Compound  Space group  System  Theory  Remark  Result
bismuth scandate  R3c, rhombohedral  -  HSE06  -  theoretical least direct gap 4.36 eV
Ca3Cu2Ga4  C2/m, monoclinic  -  r2SCAN  -  width of hyperbolic range 0.00 eV; mean interband ε2 from 800 to 2500 nm 33
Hf2Mn4Al3  P-3m1  no spin  MS-B86bl  doubtful: it includes the strain energy of another functional's geometry  energy relative to the ferromagnetic start 172.4 meV per Mn atom
ZnGa2Te3Se  P1, triclinic  -  r2SCAN and r2SCAN+rVV10  -  static permittivity 11.3
LiLu2TaO6  P2_1/c, monoclinic  -  mBJ  -  theoretical smallest direct gap 5.451 eV
YFeAl2  Cmcm, orthorhombic  double counting: fixed, bands: pbesol, kelvin: 600  PBEsol+DMFT at 600 K with a fixed double counting, paramagnetic  -  paramagnet's gap by DMFT 0.0 eV; mass enhancement by DMFT 1.81; electronic heat capacity coefficient γ by DMFT, per formula unit 21.5 mJ/(mol K²); paramagnet's largest lasting local moment along one axis by DMFT 1.02 μB; largest instantaneous local moment along one axis by DMFT 1.96 μB
(001) La2PdSe3 surface  Pnma, orthorhombic  -  r2SCAN+rVV10  may be polar  surface energy 0.81 J/m2
C15H14O5S  P-1, triclinic  -  r2SCAN+rVV10 shifted to the HSE06 gap  -  refractive index at 589 nm (at 50° from a) 1.58; refractive index at 589 nm (at 45° from a) 1.90; refractive index at 589 nm (at 33° from c) 1.96
(11-20) LaSnSbO6 surface  P312, trigonal  5.3 Å thick film  MACE-MPA-0 (machine-learned potential)  -  surface energy 1.11 J/m2
ScZr2Fe4Ge4  Immm, orthorhombic  -  r2SCAN  -  energy of formation -0.50 eV/atom
amorphous As46Te54  -  -  r2SCAN+rVV10  -  density 5.352 g/cm³; mean coordination 2.530; mean bond length 2.640 Å; formation energy 0.116 eV/atom
SrYMg4  F-43m, cubic  -  r2SCAN  -  energy of formation -0.08 eV/atom
Zr6Zn23  Fm-3m, cubic  -  r2SCAN  -  absorption of a small sphere in water (400 to 700 nm) 12 μm²/μm³; absorption of a small sphere in water (700 to 1350 nm) 4.1 μm²/μm³
Mg4LaAl3  P4/mmm, tetragonal  -3% biaxial strain in (100), no Poisson relaxation  HSE06  -  theoretical band gap 0.00 eV
(100) CrRh2Co surface  I4/mmm, tetragonal  7.4 Å thick film  HSE12s  -  work function 4.39 eV
Sc2AuZn  P4/mmm, tetragonal  -  r2SCAN  -  shear modulus 53.7 GPa; Young's modulus 137 GPa; Poisson ratio 0.27; density 7.75 g/cm³; hydrostatic bulk modulus 100 GPa; universal anisotropy index 0.56